Computed values

Q: What does GFN1-xTB (tight binding) give for zinc-blende GaP (-1.5% equibiaxial strain in (001))?
A: The strain energy per atom is 3.485 meV/atom and the direction-averaged in-plane stress σ_ip (positive for tension) is -1.694 GPa.

Q: What does r²SCAN+rVV10 give for TiV₄B₄P₃ (No. 187)?
A: The computed band-gap energy is 0.00 eV.

Task: estimate the r²SCAN result for LiMgGa (No. 63).
Answer: formation enthalpy -0.21 eV per atom

Experimentally, unstrained LiH (Fm-3m) has a static permittivity of 12.9 (298 K, lithium-7 isotope).
Q: What does PBEsol give for LiH (Fm-3m) (+1% biaxial strain in the (001) plane)?
A: The low-frequency dielectric constant is 14.7.